Calculated properties

With DFT-r2SCAN, we obtain for TiPt3Zn2 [P-3m1] a conventional cell volume (Z = 2) of 176.4 Å³.
Calculations on YLuAl6 [P-6m2] with r²SCAN+SOC yield a conventional cell volume (Z = 1) of 151.7 Å³ and a volume per atom of 18.96 Å³.
With rev-vdW-DF2, we obtain for In4Al2N5As [P3m1] a conventional cell volume of 189.1 Å³ and a number of atoms in the cell of 12.
With DFT-r2SCAN, we obtain for MgSn2F6 [Pa-3] a conventional cell volume of 646.9 Å³, a number of atoms in the cell of 36 and a volume per atom of 17.97 Å³.
Calculations on Ba6ZrO8 [Fm-3m] with rigid-ion Morse (force field) yield a conventional cell volume (60 atoms) of 1265 Å³.
With DFT-PBEsol, we obtain for RbLiS2 [P3m1] a conventional cell volume of 208.4 Å³ and a number of formula units Z of 2.
Calculations on orthorhombic ZnSnN2 [Pna21] with DFT-r2SCAN yield a conventional cell volume (16 atoms) of 215.8 Å³.
Calculations on Ba2PSbO6 [Fm-3m] with MACE-MPA-0 (machine-learned potential) yield a conventional cell volume (40 atoms) of 553.6 Å³.